Q: What does DFT-PBEsol give for the Hf-Mn-Co-Rh compound HfMnCoRh [F-43m] (-0.5% uniaxial deformation along [001])?
A: The magnetic moment is 1.22 μB/atom.

Task: estimate the vdW-DF-cx result for AlTe [R-3m].
Answer: magnetic moment 0.00 μB/atom

Q: What does r²SCAN+rVV10 give for C10H8Cl2CuN2 [P-1]?
A: The magnetic moment is 0.04 μB/atom.

Q: What does DFT-r2SCAN give for CeCoSiH [P4/nmm]?
A: The magnetic moment is 0.00 μB/atom.

Q: What does DFT-r2SCAN give for the copper nickel silicide Cu2NiSi [Cmce]?
A: The magnetic moment is 0.00 μB/atom.

Q: What does r²SCAN+rVV10 give for K2NaGdCl6 [Fm-3m]?
A: The magnetic moment is 0.70 μB/atom.

Task: estimate the r²SCAN+rVV10 result for cesium trichlorostannate (CsSnCl3) [R3c].
Answer: magnetic moment 0.00 μB/atom

Task: estimate the r²SCAN+rVV10 result for Zn2GeSiAs4 [I-42m].
Answer: magnetic moment 0.00 μB/atom

Task: estimate the r²SCAN+rVV10 result for the rubidium sodium protactinium sulfide RbNaPa2S5 [I4/mcm].
Answer: magnetic moment 0.22 μB/atom

Q: What does r²SCAN+rVV10 give for Mg2WSe4 [C2/m]?
A: The magnetic moment is 0.00 μB/atom.

Q: What does DFT-r2SCAN give for monoclinic lanthanum(III) phosphate?
A: The magnetic moment is 0.00 μB/atom.

Task: estimate the DFT-r2SCAN result for NbMnGa [Imma].
Answer: magnetic moment 0.00 μB/atom

Task: estimate the r²SCAN+rVV10 result for K2TlCuCl6 [I4/m].
Answer: magnetic moment 0.01 μB/atom

Task: estimate the DFT-HSE06 result for the thallium mercury tin telluride Tl2HgSnTe4 [I-42m].
Answer: magnetic moment 0.00 μB/atom

Q: What does r²SCAN+U give for the lithium strontium neptunium chloride Li2SrNpCl8 [P2/m]?
A: The magnetic moment is 0.25 μB/atom.

Task: estimate the r²SCAN+rVV10 result for In3SbSe6 [C2/m].
Answer: magnetic moment 0.00 μB/atom

Task: estimate the DFT-r2SCAN result for the protactinium iridium sulfide Pa2IrS6 [P21/c].
Answer: magnetic moment 0.11 μB/atom

Task: estimate the DFT-HSE06 result for CuGeO3 [Pmma] (remark: the magnetic order is undecided).
Answer: magnetic moment 0.00 μB/atom

Q: What does r²SCAN+rVV10 give for the sodium vanadium sulfide Na4VS4 [I-42m]?
A: The magnetic moment is 0.00 μB/atom.

Q: What does DFT-r2SCAN give for the Sc-Ti-Ni compound ScTi2Ni3 [P4/mmm]?
A: The magnetic moment is 0.00 μB/atom.

Task: estimate the r²SCAN+U result for vanadium dioxide fluoride (VO2F) [Pbam].
Answer: magnetic moment 0.00 μB/atom

Task: estimate the DFT-r2SCAN result for the zirconium tin technetium oxide Zr12Sn3TcO32 [Fmm2] (remark: the magnetic order is undecided).
Answer: magnetic moment 0.06 μB/atom

Q: What does DFT-PBEsol give for HfTiAl [P63/mmc]?
A: The magnetic moment is 0.00 μB/atom.

Task: estimate the DFT-r2SCAN result for the lead zirconium oxide PbZrO4 [Pc].
Answer: magnetic moment 0.00 μB/atom

Task: estimate the DFT-HSE06 result for the nickel iron selenide NiFe2Se4 [C2/m] (-2.25% biaxial strain parallel to (001)).
Answer: magnetic moment 0.73 μB/atom

Q: What does DFT-r2SCAN give for the copper chromium sulfide CuCr5S8 [F-43m]?
A: The magnetic moment is 1.07 μB/atom.

Task: estimate the DFT-PBEsol result for TbFCl2 [C2/c].
Answer: magnetic moment 1.50 μB/atom

Q: What does DFT-PBEsol give for the strontium aluminum silicide SrAlSi [P-6m2]?
A: The magnetic moment is 0.00 μB/atom.

Q: What does DFT-PBEsol give for AgCuAsO4 [I-4]?
A: The magnetic moment is 0.13 μB/atom.

Q: What does DFT-HSE06 give for uranium diarsenide (UAs2) [Pnma] (+2.4% biaxial strain parallel to (100))?
A: The magnetic moment is 0.67 μB/atom.

Q: What does DFT-r2SCAN give for La6TeO12 [R-3]?
A: The magnetic moment is 0.00 μB/atom.

Task: estimate the r²SCAN+rVV10 result for the La-Co-Ir compound La12Co5Ir [C2/m].
Answer: magnetic moment 0.00 μB/atom